tetragonal Zn4Se3Cl2 (I-4m2) by r2SCAN+rVV10 -> unit cell volume (Z = 2) 412.2 Å³
trigonal LaTaSiO6 (P312) by r²SCAN -> conventional cell volume 113.6 Å³, number of formula units Z 1, volume per atom 12.62 Å³
monoclinic CaCdI4 (C2/m) by PBEsol+D3 -> cell volume V 416.7 Å³, number of formula units Z 2
beta1-Cu3Al (Fm-3m) by GGA-PBEsol -> unit cell volume 193.8 Å³, number of atoms in the cell 16
cubic AgCd (Pm-3m) by r²SCAN -> unit cell volume (Z = 1) 37.56 Å³, volume per atom 18.78 Å³
InAu2Al2P5 (C2221) by r²SCAN -> volume of the unit cell (40 atoms) 865.2 Å³
orthorhombic AgBiSF2 (Cmcm) by SevenNet-l3i5 (machine-learned potential) -> cell volume (Z = 4) 421.1 Å³
CsPOBrCl3 (P1) by r²SCAN -> volume of the conventional unit cell 206.4 Å³, number of formula units Z 1, volume per atom 29.48 Å³